Computed values

Formula, Symmetry, Case, Theory, Remark, Result, experiment
ErS, Fm-3m, -, r²SCAN, -, distance to the convex hull 0.0 meV per atom; D(EF) 0.41 per eV per atom; bare linear specific-heat coefficient γb 1.96 mJ/(mol K²); density 8.23 g/cm^3, density = 8.38 g/cm³
Mo2PtWS8, "P-6m2, No. 187", -, PBEsol+DMFT, -, γ 8.26 mJ/(mol K²), -
MgZr3C, Pm-3m, -, r²SCAN, -, distance to the convex hull 47 meV per atom; atomization energy per atom 5.69 eV atom⁻¹; D(EF) 0.48 per eV per atom; bare linear specific-heat coefficient γb 5.65 mJ/(mol K²); density 5.30 g/cm^3, -
CrIr3, P63/mmc, "(0001) surface, 6.4 Å film", PBEsol+DMFT, -, γ 12.264 mJ/(mol K²), -
Y4AsPSe2, "P2/m, No. 10", -, r²SCAN, -, distance to the convex hull 1 meV per atom; atomization energy per atom 5.49 eV atom⁻¹; D(EF) 0.35 per eV per atom; bare linear specific-heat coefficient γb 6.56 mJ/(mol K²); density 5.38 g/cm^3, -
Al12RuMn, "Amm2, No. 38", -, r²SCAN, -, distance to the convex hull 7 meV per atom; atomization energy per atom 3.99 eV atom⁻¹; D(EF) 0.23 per eV per atom; bare linear specific-heat coefficient γb 7.7 mJ/(mol K²); density 3.72 g/cm^3, -
W2TiAl, P42/mmc, -, PBEsol+DMFT, -, γ 11.912 mJ/(mol K²), -
CrB-type VB, -, +1.2% biaxial strain in the (100) plane, PBEsol+DMFT, -, γ 1.828 mJ/(mol K²), -
BaPdS2O8, "C2/m, No. 12", -, r²SCAN, -, Cv(50 K) 56 J/(mol K); Cv(100 K) 103 J/(mol K); Cv(200 K) 161 J/(mol K); Cv(298 K) 199 J/(mol K); Cv(600 K) 258 J/(mol K); Cv(1000 K) 282 J/(mol K), -
Nb3S, "Pm-3n, No. 223", -, PBEsol+DMFT, -, γ 5.676 mJ/(mol K²), -
V2FeB2, P4/mbm, -, r²SCAN, -, distance to the convex hull 51 meV per atom; atomization energy per atom 5.96 eV atom⁻¹; D(EF) 0.40 per eV per atom; bare linear specific-heat coefficient γb 4.65 mJ/(mol K²); density 6.35 g/cm^3, -
Cd2CaC3N6, "C2/m, No. 12", -, GGA-PBEsol, doubtful: it relaxed to a cell whose proportions differ from the given one's by over 8%, ⟨ε∞⟩ 4.181; mean linear thermal expansivity at 300 K 10.02 ppm/°C; average Grüneisen parameter at 300 K 1.134; Cp at 300 K 210.6 J/(mol K); S at 298.15 K 242.8 J/(mol K); directionally averaged long-wavelength refractive index 2.045, -
CaSi2, "P63mc, No. 186", -, r²SCAN, -, distance to the convex hull 0.0 meV per atom; atomization energy per atom 4.23 eV atom⁻¹; D(EF) 0.12 per eV per atom; bare linear specific-heat coefficient γb 0.84 mJ/(mol K²); density 2.43 g/cm^3, "CaSi2 (C12, R-3m): density = 2.5 g/cm³"
BeLi2GeS4, "I-4, No. 82", -, first-order quasi-harmonic phonons in HSE06 (with r2SCAN's k-mesh correction), -, "average linear thermal expansion coefficient at 300 K (HSE06) 11.4 ppm/°C; average linear CTE (300–1000 K, HSE06) 13.6 ppm/°C; mode-averaged Gruneisen parameter ⟨γ⟩ from HSE06 at T = 300 K 0.91; HSE06 thermal pressure coefficient at 300 K 1.69 MPa/K; Reuss bound on the bulk modulus at 300 K calculated with the HSE06 hybrid functional 48.7 GPa; constant-pressure heat capacity Cp at 300 K (HSE06) 167.2 J/(mol K)", -
In5Pd3Y2, "Cmc21, No. 36", -, r²SCAN, -, distance to the convex hull 15 meV per atom; atomization energy per atom 3.98 eV atom⁻¹; D(EF) 0.44 per eV per atom; bare linear specific-heat coefficient γb 10.4 mJ/(mol K²); density 8.28 g/cm^3, -
Fe2Yb, "P63/mmc, No. 194", -, r²SCAN, -, distance to the convex hull 126 meV per atom; atomization energy per atom 3.67 eV atom⁻¹; D(EF) 1.09 per eV per atom; bare linear specific-heat coefficient γb 7.71 mJ/(mol K²); density 9.36 g/cm^3; SOC-corrected formation energy 0.090 eV atom⁻¹, -
Pt3Fe2VTi6N3, "C2/m, No. 12", -, PBEsol+DMFT, -, γ 61.97 mJ/(mol K²), -
LiAgGa2Te4, I-4, -, GGA-PBEsol, -, mean linear thermal expansivity at 300 K 8.075 ppm/°C; average Grüneisen parameter at 300 K 0.690; Cp at 300 K 190.32 J/(mol K); S at 298.15 K 330.96 J/(mol K), -
VTaB4, "P6/mmm, No. 191", -, PBEsol+DMFT, -, γ 6.924 mJ/(mol K²), -
BaReH9, P63/mmc, -, r²SCAN, -, phonon contribution to the entropy (T = 50 K) 23 J/(mol K); phonon contribution to the entropy (T = 100 K) 53 J/(mol K); phonon contribution to the entropy (T = 200 K) 100 J/(mol K); phonon contribution to the entropy (T = 298 K) 139 J/(mol K); phonon contribution to the entropy (T = 600 K) 239 J/(mol K); phonon contribution to the entropy (T = 1000 K) 341 J/(mol K), -
Co6NiPt, P4/mmm, 1 + 1 superlattice, PBEsol+DMFT, -, γ 118.00 mJ/(mol K²), -
Ca3Au2Ga9, Immm, -, r²SCAN, -, distance to the convex hull 43 meV per atom; atomization energy per atom 3.26 eV atom⁻¹; D(EF) 0.23 per eV per atom; bare linear specific-heat coefficient γb 7.7 mJ/(mol K²); density 7.08 g/cm^3; SOC-corrected formation energy -0.504 eV atom⁻¹, -
ThCr2Si2-type LaCo2P2, I4/mmm, at 6 GPa, PBEsol+DMFT, -, γ 27.935 mJ/(mol K²), "LaCo2P2 (I4/mmm) at ambient pressure: Sommerfeld coefficient = 19 mJ/(mol K²) (single crystal, C/T vs T^2 plot)"
Ba4Mg(CN2)4F2, P21/c, -, r²SCAN, -, phonon contribution to the entropy (T = 50 K) 44 J/(mol K); phonon contribution to the entropy (T = 100 K) 141 J/(mol K); phonon contribution to the entropy (T = 200 K) 315 J/(mol K); phonon contribution to the entropy (T = 298 K) 445 J/(mol K); phonon contribution to the entropy (T = 600 K) 711 J/(mol K); phonon contribution to the entropy (T = 1000 K) 929 J/(mol K), -
Ni2PtCo, "I-4m2, No. 119", -, PBEsol+DMFT, -, γ 89.12 mJ/(mol K²), -
MgCd3Se2Te2, Cmm2, -, PET-OMAD-S (machine-learned potential), -, lowest optical phonon frequency at Γ (imaginary shown as negative) 33.50 cm^-1; mean linear thermal expansivity at 300 K 3.888 ppm/°C; average Grüneisen parameter at 300 K 0.390; Cp at 300 K 192.32 J/(mol K); S at 298.15 K 350.32 J/(mol K), -
NaAuS2O8, "P21/c, No. 14", -, r²SCAN, -, Cv(50 K) 50 J/(mol K); Cv(100 K) 98 J/(mol K); Cv(200 K) 158 J/(mol K); Cv(298 K) 198 J/(mol K); Cv(600 K) 258 J/(mol K); Cv(1000 K) 282 J/(mol K), -
Ga2Ca3, "Immm, No. 71", -, r²SCAN, -, distance to the convex hull 21 meV per atom; atomization energy per atom 2.83 eV atom⁻¹; D(EF) 0.43 per eV per atom; bare linear specific-heat coefficient γb 5.10 mJ/(mol K²); density 3.18 g/cm^3, -
InGaAsSb, "Pmm2, No. 25", -, r²SCAN, -, lowest optical phonon frequency at Γ (imaginary shown as negative) 55.91 cm^-1; mean linear thermal expansivity at 300 K 6.399 ppm/°C; average Grüneisen parameter at 300 K 0.760; Cp at 300 K 95.60 J/(mol K); S at 298.15 K 153.72 J/(mol K), -
half-Heusler NiZrSb, -, -, r²SCAN, -, distance to the convex hull 37 meV per atom; atomization energy per atom 4.99 eV atom⁻¹; D(EF) 0.55 per eV per atom; bare linear specific-heat coefficient γb 3.90 mJ/(mol K²); density 7.90 g/cm^3; SOC-corrected formation energy -0.687 eV atom⁻¹, -
GaScNiO4, "Imma, No. 74", -, r2SCAN+U, -, phonon contribution to the entropy (T = 50 K) 3.5 J/(mol K); phonon contribution to the entropy (T = 100 K) 21.7 J/(mol K); phonon contribution to the entropy (T = 200 K) 71.4 J/(mol K); phonon contribution to the entropy (T = 298 K) 118.3 J/(mol K); phonon contribution to the entropy (T = 600 K) 223.3 J/(mol K); phonon contribution to the entropy (T = 1000 K) 308.0 J/(mol K), -
orthorhombic MgGeN2, "Pna21, No. 33", -, r²SCAN, -, Cv(50 K) 4.8 J/(mol K); Cv(100 K) 20.4 J/(mol K); Cv(200 K) 49.2 J/(mol K); Cv(298 K) 68.0 J/(mol K); Cv(600 K) 89.2 J/(mol K); Cv(1000 K) 95.6 J/(mol K), -